First-principles data

Compound; Space group; Theory; Result
orthorhombic intermetallic HoPdAl; Pnma; r2SCAN meta-GGA; "interband part of Im ε(ω) at a photon energy of 3 eV 8.7; interband part of Im ε(ω) at a photon energy of 5 eV 7.3"
tetragonal Ag2PdGeSe4; I-4; r2SCAN+rVV10; "interband part of Im ε(ω) at a photon energy of 3 eV 4.0; interband part of Im ε(ω) at a photon energy of 5 eV 6.6"
hexagonal barium cadmium germanide (BaCdGe); P63/mmc; r2SCAN meta-GGA; "interband part of Im ε(ω) at a photon energy of 3 eV 13; interband part of Im ε(ω) at a photon energy of 5 eV 6.6"
orthorhombic strontium copper phosphide (Sr2Cu3P4); Ibam; r2SCAN meta-GGA; "interband part of Im ε(ω) at a photon energy of 0.5 eV 7.0; interband part of Im ε(ω) at a photon energy of 0.75 eV 3.1; interband part of Im ε(ω) at a photon energy of 1 eV 2.7; interband part of Im ε(ω) at a photon energy of 1.25 eV 3.3; interband part of Im ε(ω) at a photon energy of 1.5 eV 5.1; interband part of Im ε(ω) at a photon energy of 2 eV 8.5"
hexagonal titanium copper selenide (Ti6CuSe2); P-62m; r2SCAN meta-GGA; "interband part of Im ε(ω) at a photon energy of 3 eV 16; interband part of Im ε(ω) at a photon energy of 5 eV 7.1"
tetragonal intermetallic CaTaIr2; P4/mmm; r2SCAN meta-GGA; "interband part of Im ε(ω) at a photon energy of 3 eV 16; interband part of Im ε(ω) at a photon energy of 5 eV 13"
Ca5Mg4Ga; P4/mmm; r2SCAN meta-GGA; "interband part of Im ε(ω) at a photon energy of 3 eV 5.8; interband part of Im ε(ω) at a photon energy of 5 eV 2.2"
CaInGa; P63mc; r2SCAN meta-GGA; "interband part of Im ε(ω) at a photon energy of 0.5 eV 6.0; interband part of Im ε(ω) at a photon energy of 0.75 eV 5.5; interband part of Im ε(ω) at a photon energy of 1 eV 5.8; interband part of Im ε(ω) at a photon energy of 1.25 eV 19; interband part of Im ε(ω) at a photon energy of 1.5 eV 25; interband part of Im ε(ω) at a photon energy of 2 eV 63"
NiSb2; Pnnm; r2SCAN meta-GGA; "interband part of Im ε(ω) at a photon energy of 0.5 eV 23; interband part of Im ε(ω) at a photon energy of 0.75 eV 24; interband part of Im ε(ω) at a photon energy of 1 eV 22; interband part of Im ε(ω) at a photon energy of 1.25 eV 24; interband part of Im ε(ω) at a photon energy of 1.5 eV 28; interband part of Im ε(ω) at a photon energy of 2 eV 37"
tetragonal intermetallic La2Pt3CuZn4; P-4m2; r2SCAN meta-GGA; "interband part of Im ε(ω) at a photon energy of 0.5 eV 86; interband part of Im ε(ω) at a photon energy of 0.75 eV 64; interband part of Im ε(ω) at a photon energy of 1 eV 38; interband part of Im ε(ω) at a photon energy of 1.25 eV 24; interband part of Im ε(ω) at a photon energy of 1.5 eV 21; interband part of Im ε(ω) at a photon energy of 2 eV 11"
orthorhombic calcium scandium nickel silicide (CaScNi2Si4); Amm2; r2SCAN meta-GGA; "interband part of Im ε(ω) at a photon energy of 0.5 eV 37; interband part of Im ε(ω) at a photon energy of 0.75 eV 36; interband part of Im ε(ω) at a photon energy of 1 eV 22; interband part of Im ε(ω) at a photon energy of 1.25 eV 14; interband part of Im ε(ω) at a photon energy of 1.5 eV 10; interband part of Im ε(ω) at a photon energy of 2 eV 15"
tetragonal intermetallic PdCuAu2; P4/mmm; r2SCAN meta-GGA; "interband part of Im ε(ω) at a photon energy of 3 eV 11; interband part of Im ε(ω) at a photon energy of 5 eV 4.9"